Calculated properties

When trigonal In₂O₃ (space group P31c) is calculated with PBEsol, the unit-cell volume (20 atoms) is 268.8 Å³ and the volume per atom is 13.44 Å³.
We ran vdW-DF-C09 on LaTe3 (space group Cmcm) and found that its unit-cell volume (Z = 4) is 506.2 Å³.
When monoclinic Sr₂EuMgSi₂O₈ (space group P2₁/c) is calculated with r2SCAN, the unit cell volume is 715.1 Å³ and the number of formula units Z is 4.
We ran r2SCAN on rhombohedral GaAlPAs (space group R3m) and found that its unit cell volume (hexagonal axes) is 258.8 Å³, its number of formula units Z is 3 and its volume per atom is 21.57 Å³.
When tetragonal Cs₂HgI₄ (space group I4/mmm) is calculated with r2SCAN, the unit cell volume (Z = 2) is 694.5 Å³.
We ran LDA+U on monoclinic CdHgSe₂ (space group Cm) and found that its unit cell volume is 444.6 Å³, its number of formula units Z is 4 and its volume per atom is 27.79 Å³.
We ran r2SCAN on orthorhombic Ca₄Pd₄AsP₃ (space group Fmm2) and found that its volume of the conventional unit cell (48 atoms) is 972.0 Å³.
We ran GAM on orthorhombic Ge₂N₂O (space group Cmc2₁) and found that its conventional cell volume (20 atoms) is 284.7 Å³.
When rhombohedral CuAl₂Ga₃O₈ (space group R3m) is calculated with r2SCAN, the volume of the unit cell (hexagonal axes) is 414.5 Å³ and the number of atoms in the cell is 42.
When tetragonal Cs₂RbF₃ (space group I4/mmm) is calculated with PBE, the unit cell volume is 325.2 Å³ and the number of formula units Z is 2.
We ran PBE on SiC (space group P3m1) and found that its cell volume is 105.5 Å³ and its number of atoms in the cell is 10.
When monoclinic Ga₂Al₂Bi₃Sb (space group C2) is calculated with r2SCAN, the conventional cell volume (16 atoms) is 502.3 Å³.
We ran PBE on monoclinic Cd₁₂Se₉TeS₂ (space group Cm) and found that its unit cell volume is 1423 Å³ and its number of atoms in the cell is 48.
We ran r2SCAN on orthorhombic Ho₂Al₃Ge₄ (space group Cmce) and found that its volume of the conventional unit cell (36 atoms) is 683.3 Å³.
We ran rigid-ion Morse (force field) on tetragonal SrCu₂O₂ (space group I4₁/amd) (remark: doubtful: it relaxed to a cell whose proportions differ from the given one's by over 8%) and found that its conventional cell volume is 273.3 Å³ and its number of formula units Z is 4.
When trigonal Mo₂S₂SeTe (space group P3m1) is calculated with LDA, the unit-cell volume is 115.6 Å³ and the number of atoms in the cell is 6.